Computed values

BGaP2 (space group R3m), biaxially strained by +1% in the (0001) plane
functional: PET-OMAD-S+D3(BJ) (machine-learned potential)
total energy per atom referenced to zero strain: 2.294 meV/atom
average in-plane stress (tensile positive): 2.318 GPa

Cd2Cu4Ge2SSeTe6 (space group Cm), (001) in-plane biaxial strain of +3%, no out-of-plane cell relaxation
functional: PET-MAD-S 1.6+D3(BJ) (machine-learned potential)
total energy per atom referenced to zero strain: 17.57 meV/atom
average in-plane stress (tensile positive): 3.346 GPa

MnP-type nickel germanide, biaxially strained by -3% in the (001) plane
functional: MACE-MPA-0 (machine-learned potential)
total energy per atom referenced to zero strain: 14.53 meV/atom
average in-plane stress (tensile positive): -5.690 GPa

Cu2HgSnTe4 (space group I-42m), +1.5% shear strain between [110] and [001]
functional: MACE-MPA-0 (machine-learned potential)
total energy per atom referenced to zero strain: 0.474 meV/atom
shear stress: 0.324 GPa

Pb4CdTe5 (space group I4/mmm), +1% biaxial strain in the (001) plane
functional: GFN1-xTB (tight binding)
total energy per atom referenced to zero strain: 4.748 meV/atom
average in-plane stress (tensile positive): 2.385 GPa

AlCd4GaPd2 (space group P-6m2), (0001) in-plane biaxial strain of +2.4%, no out-of-plane cell relaxation
functional: PBEsol
remark: doubtful
total energy per atom referenced to zero strain: 14.72 meV/atom

silicon carbide (space group I2_12_12_1), biaxially strained by +1% in the (001) plane
functional: PBEsol
total energy per atom referenced to zero strain: 1.969 meV/atom
average in-plane stress (tensile positive): 2.939 GPa

stannite silver zinc tin sulfide, biaxially strained by +0.5% in the (110) plane
functional: vdW-DF3-opt1
total energy per atom referenced to zero strain: 0.148 meV/atom
average in-plane stress (tensile positive): 0.502 GPa

Al2Mo4Nb3 (space group P-3m1), ε_[1-100] = -4.5%, uniaxial
functional: HSE06
total energy per atom referenced to zero strain: 19.41 meV/atom
uniaxial tensile stress (negative in compression): -9.176 GPa

Mo2S7SeW2 (space group P3m1), biaxially strained by +0.75% in the (0001) plane
functional: rVV10
total energy per atom referenced to zero strain: 1.672 meV/atom
average in-plane stress (tensile positive): 1.869 GPa

BrCaI2K (space group P1), biaxially strained by +1% in the (001) plane
functional: PBEsol
total energy per atom referenced to zero strain: 0.601 meV/atom
average in-plane stress (tensile positive): 0.237 GPa

M-type LuTaO4 (space group C2/c), -2.4% biaxial strain in the (001) plane, other dimensions held
functional: r2SCAN+SOC
total energy per atom referenced to zero strain: 17.54 meV/atom
average in-plane stress (tensile positive): -10.57 GPa